Computed values

PBEsol gives SrHOCl in P63mc a CBM effective mass of 0.40 m0.

r2SCAN predicts that tetragonal HfRhPt₆ in P4/mmm has an interband imaginary permittivity ε″ at 3 eV of 17 and an interband imaginary permittivity ε″ at 5 eV of 9.1.